Calculated properties

DFT (r2SCAN) gives the NbO$_5$V (102) surface in P4/nmm, #129 (terminated by O (out of VO$_3$) over O, a half-occupied layer of O, Nb, VO$_3$, O, VO$_2$ (out of VO$_3$) and Nb, from the bulk band edges) a surface ionization energy of 8.86 eV.

DFT (r2SCAN) predicts that the (010) surface of BaPbSe2 in P21/c has a surface ionization energy of 4.43 eV.